First-principles data

[r2SCAN+rVV10] KReH₂Br₈ (P-1): shortest H–Br bond length = 1.45 Å, shortest Re–Br bond length = 2.46 Å, shortest K–Br bond length = 3.28 Å
[PBEsol+DMFT] wurtz-stannite Cu₂MnSiSe₄: largest paramagnetic-state d-shell local moment at long times = 4.822 μ_B, maximum short-time (τ = 0) d-shell moment = 4.841 μ_B
[HSE06] Ca₃Cu₂O₄Br₂ (I4/mmm): calculated smallest valence-to-conduction band separation at the same k-point = 3.56 eV
[r2SCAN] TiCo₃Ga₂ (P4/mmm): orbital-resolved DOS at EF for Ti 3d (eV⁻¹ per Ti atom) = 0.27, orbital-resolved DOS at EF for Co 3d (eV⁻¹ per Co atom) = 0.33, orbital-resolved DOS at EF for Ga 4s (eV⁻¹ per Ga atom) = 0.023, orbital-resolved DOS at EF for Ga 4p (eV⁻¹ per Ga atom) = 0.13
[HSE06] ScTi₄N₅ (Immm): calculated energy band gap = 0.00 eV
[r2SCAN] Cu₂MnAlSe₄ (I-4): Se quadrupolar asymmetry parameter ηQ = 0.29
[r2SCAN with HSE06 band edges] Bi4Ti3O12 (Pc), interstitial Bi, in the growth that favours it most (remark: From another starting structure this defect rearranged the whole cell, so a lower form exists, its energies are upper limits, and its levels may be wrong): formation energy with the Fermi level at midgap = 3.12 eV
[r2SCAN] CuTa₃O₈ (P-1): volume = 13.6 Å^3/atom
[r2SCAN+U] Co₃Sb₄O₆F₆ (R3) (remark: without LO-TO splitting): maximum zone-center phonon frequency (no LO-TO splitting) = 716 cm⁻¹
[PBEsol] ScHfRuCo (P4mm): bulk modulus B0 = 163 GPa
[HSE06] BaCe2CuSe5 (I4/mcm) (remark: HSE06 closes the semilocal gap, though in our runs on magnetic salts it nearly always widened so narrow a gap, so its electrons may have settled in another state): calculated energy band gap = 0.00 eV
[r2SCAN] SrFe₂Si₂ (Fddd): D_calc = 4.71 g cm⁻³
[r2SCAN+rVV10] La4GeSbSe2 (P2/m) (remark: metallic, and in good metals electrons carry most of the heat): K/μ = 1.73, longitudinal sound velocity = 4.31 km s⁻¹, transverse acoustic velocity = 2.46 km s⁻¹, average acoustic velocity = 2.73 km s⁻¹, ΘD = 260 K, minimum lattice thermal conductivity κ_min = 0.52 W m-1 K-1
[r2SCAN] Ca2ZrSi4O12 (P21/m): hull distance = 12 meV per atom, cohesion energy = 6.57 eV per atom, D_calc = 3.09 g cm⁻³
[r2SCAN+rVV10] C9H14CdN3NaO10 (P-1): calculated smallest valence-to-conduction band separation at the same k-point = 5.20 eV
[r2SCAN+rVV10 with HSE06 band edges] Pm-3m Rb3AuO(100) on Fm-3m RbF(100): valence band step from the substrate to the film = 4.69 eV, conduction band step from the substrate to the film = -2.07 eV
[r2SCAN+U] orthorhombic yttrium manganate: mean phonon frequency ⟨ω⟩ for Y atoms = 180 cm⁻¹, mean phonon frequency ⟨ω⟩ for Mn atoms = 289 cm⁻¹, mean phonon frequency ⟨ω⟩ for O atoms = 414 cm⁻¹
[r2SCAN+rVV10] non-crystalline aluminum silicon oxynitride (Si/(Al+Si) = 0.26, N/(N+O) = 0.43) (remark: a learned potential made the glass): average Al Born effective charge Z* = 2.72 e, average N Born effective charge Z* = -2.28 e, average O Born effective charge Z* = -1.97 e, average Si Born effective charge Z* = 3.12 e
[r2SCAN] Ca₃Ga (P2₁/m): volume = 34.9 Å^3/atom
[r2SCAN+rVV10] Hf₃PdO (Cmcm): near-Fermi-level density of states (DOS, window half-width ≈ 0.2 eV) = 0.516 states/eV per atom
[r2SCAN+rVV10] RbMgNpBr₆ (P-31c): hull distance = 68 meV per atom, cohesion energy = 3.66 eV per atom, D_calc = 4.19 g cm⁻³, E_form (SOC) = -1.805 eV per atom
[HSE06] Sc₂Te (C2/m): calculated energy band gap = 0.00 eV
[r2SCAN] rock-salt gallium monotelluride (Fm-3m), at 300 kelvin: wavenumber below which vibrational modes carry 50% of the heat current = 72 cm⁻¹, wavenumber below which vibrational modes carry 90% of the heat current = 100 cm⁻¹
[HSE06] Ba₂YGeSe₅ (Cmc2₁): calculated energy band gap = 0.00 eV
[r2SCAN with HSE06 band edges] CdZnTe₂(001)/PtSn₂ interface (remark: this method failed its lab check): electron barrier height = 0.67 eV, hole barrier height = 0.81 eV
[r2SCAN] Sc₄GeSiN₂ (P-6m2) (remark: metallic, and in good metals electrons carry most of the heat): K/μ = 1.45, longitudinal sound velocity = 7.76 km s⁻¹, transverse acoustic velocity = 4.65 km s⁻¹, average acoustic velocity = 5.14 km s⁻¹, ΘD = 619 K, minimum lattice thermal conductivity κ_min = 1.5 W m-1 K-1
[r2SCAN] Mg₈Ag₂Au (C2/m): G = 24.2 GPa, D_calc = 4.58 g cm⁻³, bulk modulus (K) = 49.9 GPa, K/μ = 2.13
[r2SCAN] W₄PtGaS₈ (F-43m): bulk modulus B0 = 136 GPa
[PET-OMat-S (machine-learned potential)] Mg₃Cd₂HgS₆ (P3m1): lowest Γ-point phonon frequency excluding acoustic modes (imaginary reported as negative) = 26.11 cm⁻¹
[HSE06] SrCoRuO₅ (P2₁/c): largest local moment = 1.73 μ_B, magnetisation μ0M = 0.00 T
[RPBE] nickelous sulfate (Cmcm): calculated energy band gap = 1.23 eV
[r2SCAN+rVV10] K₂AgSb (Cmcm): electric field gradient (EFG) Vzz at potassium nuclei = -1.00 ×10²¹ V/m², K quadrupolar asymmetry parameter ηQ = 0.57, absolute value of eQV_zz/h at the potassium nucleus = 1.46 MHz, K NQR frequency ν_NQR (highest line) = 0.767 MHz, electric field gradient (EFG) Vzz at silver nuclei = -18.6 ×10²¹ V/m², Ag quadrupolar asymmetry parameter ηQ = 0.16